First-principles data

MgUSr2O6 (Fm-3m, No. 225) was studied in PBEsol, where its bulk modulus equals 120 GPa.

Ca3NF3 (Pm-3m) was studied in r2SCAN, where its bulk modulus equals 82 GPa.

monoclinic KBa$_5$Hf$_4$OsReO$_{18}$ (P2/m) was studied in r2SCAN, where its bulk modulus equals 177 GPa.

Within PBEsol, HfSnSe (P4/nmm) is found to have a bulk modulus of 108 GPa.

Within PBEsol, tetragonal Hf$_4$CoAl (I422) is found to have a bulk modulus of 130 GPa.

monoclinic Mg$_{13}$Ti$_5$O$_{12}$N$_6$ (C2/m) was studied in r2SCAN, where its bulk modulus equals 195 GPa.

Within r2SCAN, tetragonal KIr$_2$Ge$_2$ (I4/mmm) is found to have a bulk modulus of 54 GPa.

tetragonal Pd$_2$CuZn (P4/mmm) was studied in r2SCAN, where its bulk modulus equals 169 GPa.

monoclinic As$_4$Te$_4$ (P2$_1$/c) was studied in r2SCAN+rVV10, where its bulk modulus equals 16 GPa.

Within r2SCAN+U, Mn2CrSbO6 (P21/c) is found to have a bulk modulus of 194 GPa.

Within r2SCAN+rVV10, orthorhombic TiP$_2$S$_6$ (Fdd2) is found to have a bulk modulus of 16 GPa.

TaW2B (Cmcm) was studied in r2SCAN, where its bulk modulus equals 297 GPa.